First-principles data

According to DFT-r2SCAN, BaRh2 (Fd-3m) has a volume of the conventional unit cell (Z = 8) of 487.7 Å³ and a volume per atom of 20.32 Å³. At the DFT-PBEsol level, ordered Cd0.2Mg0.8S (R3m) shows a cell volume (hexagonal axes, 30 atoms) of 689.8 Å³ and a volume per atom of 22.99 Å³. At the DFT-r2SCAN level, Mg4Ir2InSn (P-6m2) shows a unit cell volume of 153.5 Å³ and a number of formula units Z of 1. According to rev-vdW-DF2, MnTiO2Br2 (Pmm2) has a unit cell volume (6 atoms) of 111.9 Å³. At the SevenNet-l3i5 (machine-learned potential) level, HfV3O8 (Immm) shows a cell volume V (24 atoms) of 262.6 Å³. According to DFT-r2SCAN, SnGe2CSi8 (C2) has a cell volume of 468.2 Å³ and a number of formula units Z of 2. According to DFT (LDA), NaBiS2 (I41/amd) has a cell volume V (16 atoms) of 358.5 Å³. According to rev-vdW-DF2, RhTeCl (C2/m) has a unit cell volume of 276.3 Å³ and a number of atoms in the cell of 12.